{"formula": "tetragonal BaLi2Te2", "sg": "I4/mmm", "xc": "r²SCAN+rVV10 with independent particles and HSE06's gap, at long wavelengths", "static birefringence Δn (IPA)": 0.050, "index of refraction n(λ → ∞) at the independent-particle level": 2.43}
{"formula": "monoclinic Si3F10", "sg": "P2_1", "xc": "r²SCAN with independent particles and HSE06's gap, at long wavelengths", "static birefringence Δn (IPA)": 0.022, "index of refraction n(λ → ∞) at the independent-particle level": 1.29}
{"formula": "hexagonal CuLiK3SiAs3", "sg": "P-6", "xc": "r²SCAN with independent particles and HSE06's gap, at long wavelengths", "static birefringence Δn (IPA)": 0.882, "index of refraction n(λ → ∞) at the independent-particle level": 2.74}